Simulation summary

crystal; space group; case; theory; remark; result; measured
BaNiRuP2; I-4m2; -; HSE06 hybrid DFT; -; calculated bandgap 0.0 eV; -
Rh4InLiO8; F-43m, No. 216; electron transport; HSE06 with spin–orbit coupling; -; "maximum S²σ/τ at 300 K 9.0 ×10¹⁰ W/(m K² s); maximum S²σ/τ at 600 K 24 ×10¹⁰ W/(m K² s); maximum S²σ/τ at 900 K 41 ×10¹⁰ W/(m K² s)"; -
monoclinic Y2O3; C2/m; (010) surface, ending in Y2O3 over Y2O3, from the bulk band edges; r2SCAN meta-GGA; -; surface electron affinity χ 0.4 eV; Y2O3 (Ia-3): surface electron affinity = 1.84 eV
Al4Ga2HgLa; P4/mmm, No. 123; -; r2SCAN meta-GGA; -; "electronic density of states near the Fermi level (within about 0.2 eV) 0.310 states/eV per atom; Voigt–Reuss–Hill shear modulus 38.80 GPa; VRH-averaged elastic modulus E 99.39 GPa; elastic stiffness c11 100.7 GPa; elastic stiffness c12 61.40 GPa; elastic stiffness c13 54.80 GPa"; -
In2PbO4; Pnma, No. 62; -; r²SCAN+rVV10; -; "shear modulus 59 GPa; E 157 GPa"; -
film of MgCu2-type HfMo2(110) on orthorhombic perovskite YScO3(100); -; -; r²SCAN+rVV10; -; "d_min (film–substrate) 2.01 Å; potential step due to the interface dipole 1.23 eV"; -
NiCrO5P; C2/c, No. 15; -; r²SCAN+U; -; "vibrational free energy at 50 K 89 meV per atom; vibrational free energy at 100 K 88 meV per atom; vibrational free energy at 200 K 82 meV per atom; vibrational free energy at 298 K 70 meV per atom; vibrational free energy at 600 K 1 meV per atom; vibrational free energy at 1000 K -143 meV per atom"; -
hafnon (HfSiO4); -; phosphorus on the silicon site complexed with a hafnium vacancy; HSE06 hybrid DFT; P_Si–v_Hf can rearrange into a lower defect; binding energy for P_Si• + V_Hf′′ -> (P_Si–V_Hf)′ (positive means attraction) 1.21 eV; -